Fe₂PdPt in I4/mmm
functional: EAM (force field)
unit cell volume (8 atoms): 103.9 Å³

Cl₂IIn in P1̄
functional: r2SCAN+rVV10
unit cell volume (Z = 2): 252.5 Å³

B₂O₆PbSi in R3̄
functional: MACE-MPA-0 (machine-learned potential)
unit cell volume (hexagonal axes): 318.4 Å³
number of formula units Z: 3
volume per atom: 10.61 Å³

Au₂Mg₃Pt in P4/mmm
functional: HSE06
unit-cell volume: 101.7 Å³
number of atoms in the cell: 6
volume per atom: 16.95 Å³

Al₄PdPt in P4/mmm
functional: r2SCAN
volume of the conventional unit cell: 102.8 Å³
number of formula units Z: 1

SSeZn₂ in P3m1
functional: PBEsol
cell volume: 166.2 Å³
number of formula units Z: 2
volume per atom: 20.77 Å³

CsNa₂S₂SbSe₂ in Fmm2
functional: r2SCAN+SOC
unit cell volume (32 atoms): 1009 Å³
volume per atom: 31.52 Å³

elemental bismuth in Im3̄m
functional: SCAN
volume of the unit cell (2 atoms): 60.58 Å³